r2SCAN+U predicts that Cr2MoO9Sr3 (space group P-3m1) has a ΔH_f of -2.75 eV per atom.